Crystal	Space group	Case	Method	Remark	Result
Ni2RhPt3	P4/mmm	-	r2SCAN	metallic, and in good metals electrons carry most of the heat	bulk/shear modulus ratio 2.21; longitudinal elastic wave velocity (vl) 4.88 km s⁻¹; shear sound velocity 2.59 km s⁻¹; average elastic wave velocity vm 2.90 km s⁻¹; Debye temperature θD 361 K; amorphous limit of the lattice thermal conductivity 0.98 W m⁻¹ K⁻¹
intermetallic LaZrRh	P4/nmm	-	r2SCAN	-	electronic density of states at the Fermi level N(EF) 0.97 per eV per atom
hafnium selenide HfSe3	P21/m	iodine on the selenium site, 2e site (0.74, 0.25, 0.45)	HSE06	further charges may be stable	transition level ε(+/0) measured from the VBM 0.90 eV; transition level ε(+/0) measured down from the CBM 0.04 eV
NiCoMnMo4B7N7SeS7Br3Cl3	P-3	-	r2SCAN+rVV10	-	K0 61 GPa